Computed values

formula  space group  functional  remark  result
AgAlGeO4  I-4  r2SCAN  -  vibrational entropy (50 K) 18.9 J/(mol K); vibrational entropy (100 K) 50.4 J/(mol K); vibrational entropy (200 K) 106.4 J/(mol K); vibrational entropy (298 K) 151.9 J/(mol K); vibrational entropy (600 K) 252.7 J/(mol K); vibrational entropy (1000 K) 336.0 J/(mol K)
a-W-Y-Al-Ta (20 at.% Y, 17 at.% Al and 12 at.% Ta, balance W)  -  r2SCAN  a learned potential made the glass; some cells are partly ordered  states at Fermi level 0.71 per eV per atom; bare Sommerfeld coefficient 2.0 ×10⁻⁴ k_B/K per atom
Mg3PdBi  P21/m  r2SCAN  -  energy above hull 90 meV/atom; cohesive energy 2.68 eV/atom; states at Fermi level 0.30 per eV per atom; unenhanced Sommerfeld coefficient 3.55 mJ/(mol K²); density 5.90 g/cm³; formation energy with spin-orbit coupling -0.361 eV/atom
TaNbW2  P4/mmm  PBEsol+DMFT  -  electronic heat capacity coefficient γ 6.792 mJ/(mol K²)